Computed values

When K6O2S in P-31m, no. 162 (at 3 GPa) is calculated with PBEsol0, the wavenumber of the lowest-lying optical phonon at the Brillouin zone centre (negative if imaginary) is -52.46 cm-1.
We ran LDA on Ca6Mg2O in Fm-3m, no. 225 and found that its wavenumber of the lowest-lying optical phonon at the Brillouin zone centre (negative if imaginary) is 40.27 cm-1.
We ran HISS on Nb2PtSi2 in Immm, no. 71 and found that its wavenumber of the lowest-lying optical phonon at the Brillouin zone centre (negative if imaginary) is 112.3 cm-1.
When Mg5Se3Te2 in Imm2 is calculated with PBEsol, the wavenumber of the lowest-lying optical phonon at the Brillouin zone centre (negative if imaginary) is 40.15 cm-1, the average high-frequency dielectric constant is 5.202 and the n_avg (long-wavelength limit, mean over directions) is 2.281.